DFT results

formula & space group & theory & result \\
\hline
wurtzite MgO & P63mc & TM & volume of the unit cell 47.14 Å³; number of formula units Z 2 \\
Lu2NiSn & Fm-3m & r²SCAN & volume of the unit cell (16 atoms) 341.9 Å³ \\